DFT results

When tetragonal Pt₄Pd₄Ta (space group I4/mmm) is calculated with r2SCAN, the bulk modulus is 231 GPa.

We ran r2SCAN on Mg2Cu (space group Fddd) and found that its bulk modulus is 62 GPa.

We ran r²SCAN+rVV10 on monoclinic InBi₃S₆ (space group P2₁/m) and found that its bulk modulus is 36 GPa.

We ran r2SCAN on cubic CaPo (space group Fm3̄m) and found that its bulk modulus is 35 GPa.

When tetragonal Zr₄Ba₅O₁₂ (space group I4/mmm) is calculated with r2SCAN, the bulk modulus is 121 GPa.

When monoclinic Pd₄B (space group C2/c) is calculated with r2SCAN, the bulk modulus is 170 GPa.

When tetragonal ordered Mg₀.₄Cd₀.₆Te₀.₂S₀.₈ (space group I4̄m2) is calculated with r²SCAN+rVV10, the bulk modulus is 57 GPa.

When cubic AuPdTi₆ (space group Pm3̄) is calculated with r2SCAN, the bulk modulus is 142 GPa.

We ran r²SCAN+rVV10 on triclinic C₂₀H₃₁N₈O₁₁V₃Zn₂ (space group P1) and found that its bulk modulus is 20 GPa.

When orthorhombic TlCo₂Lu (space group Pmma) is calculated with PBEsol, the bulk modulus is 100 GPa.

When monoclinic CuNiCa₂ (space group P2₁/m) is calculated with r2SCAN, the bulk modulus is 43 GPa.

We ran r2SCAN on BaSc2S3 (space group P-3m1) and found that its bulk modulus is 79 GPa.